Q: What does r2SCAN+rVV10 with HSE06 band edges give for Pm-3m TbHg(110) on P63/mmc LiNbO2(0001), fit 2 (remark: this method failed a lab check: a barrier's change between two metals on one substrate; 4f levels left out)?
A: The electron barrier is 1.10 eV and the hole barrier is 1.26 eV.

Task: estimate the HSE06+D3(BJ) result for CuSiSO$_2$ (Pmc2$_1$, No. 26) (at a pressure of 4 GPa) (remark: doubtful: it relaxed to a cell whose proportions differ from the given one's by over 8%).
Answer: largest spin moment on one atom 0.563 μB

Q: What does r2SCAN + spin-orbit coupling give for hole carriers in ordered Mg$_{0.75}$Zn$_{0.25}$O (Pm$\bar{3}$m, No. 221)?
A: The Seebeck coefficient at 900 K (doping 1e+18 per cm³) is 780 μV/K, the Seebeck coefficient at 900 K (doping 1e+19 per cm³) is 581 μV/K, the Seebeck coefficient at 900 K (doping 1e+20 per cm³) is 383 μV/K and the Seebeck coefficient at 900 K (doping 1e+21 per cm³) is 185 μV/K.

Q: What does r2SCAN meta-GGA give for Ba$_2$Np$_2$O$_7$ (Imma, No. 74)?
A: The net moment is 0.36 μB/atom.

Q: What does r2SCAN+rVV10 give for HeAs2O3 (Fd-3m)?
A: The volume is 14.6 Å³/atom.

Q: What does r2SCAN+rVV10 give for Mn$_2$SSe$_2$ (R$\bar{3}$m, No. 166) (remark: doubtful: it includes the strain energy of another functional's geometry)?
A: The energy of formation is -0.80 eV/atom.

Task: estimate the r2SCAN meta-GGA result for Al$_4$MnCu (P4/mmm, No. 123).
Answer: density of states within about 0.2 eV of the Fermi level 0.231 states/eV per atom

Task: estimate the r2SCAN+rVV10 result for I-42d CuAlTe2(110) on F-43m CdSe(110).
Answer: work of separation 1.00 J/m², shortest distance across 2.40 Å and interface dipole 0.07 eV

Task: estimate the r2SCAN meta-GGA result for Hf2ZrAlN (Cmcm).
Answer: quadrupole coupling size (Zr) 55.4 MHz, highest NQR line (Zr) 16.3 MHz, field gradient Vzz (Al) 2.74 ×10²¹ V/m², field gradient's asymmetry (Al) 0.50, quadrupole coupling size (Al) 9.72 MHz and highest NQR line (Al) 2.79 MHz

Task: estimate the EAM (force field) result for hexagonal close-packed palladium.
Answer: lowest optical phonon at the zone centre (negative if imaginary) 80.30 cm⁻¹

Task: estimate the r2SCAN+U result for SrCuF$_4$ (I4/mcm, No. 140).
Answer: largest atomic moment 0.79 μB, magnetisation 0.00 T and lead of parallel spins over the best other order -1 meV per magnetic atom

Task: estimate the DFT (PBEsol) result for Ca4TlPb3 (Im-3m).
Answer: bulk modulus 37 GPa